Computed values

Y2Mn12P7 in P-6, no. 174 by DFT (r2SCAN) => B_0 88 GPa
rhombohedral bismuth ferrite, iron 2p3/2 core state by hybrid DFT (HSE06) => binding energy relative to the valence band maximum 706.92 eV